Within HSE06 hybrid DFT, Pb2Ga4SiO10 (space group Fdd2) is found to have a calculated energy band gap of 5.2 eV.
Within HSE06 hybrid DFT, Hg3Al3S3IBr2 (space group P31m) is found to have a calculated energy band gap of 1.3 eV.
Within r2SCAN meta-GGA, Na5Ti2F13 (space group C2/m) is found to have a calculated energy band gap of 4.5 eV.
Within DFT-LDA, Y2O2Te (space group I4/mmm) (on the lattice of La2O2Te) is found to have a calculated energy band gap of 0.9 eV.
Tl2GeSe2S (space group C2/m) was studied in HSE06 hybrid DFT, where its calculated energy band gap equals 1.8 eV.
La2YbSnO6 (space group R-3) was studied in r2SCAN meta-GGA, where its calculated energy band gap equals 0.3 eV.
Sc2Si4O11 (space group P-1) was studied in sX-LDA, where its calculated energy band gap equals 5.8 eV.
Within rev-vdW-DF2, H2VO3 (space group C2/c) (spins alternating (001) planes) is found to have a calculated energy band gap of 0.3 eV.